Computed values

GaAlInB2N5 (Cm), (001)-plane biaxial strain: -2.4%; r2SCAN meta-GGA; longest distance from Al to its first shell of neighbours: 1.897 Å; strain normal to the (001) plane: 1.750 %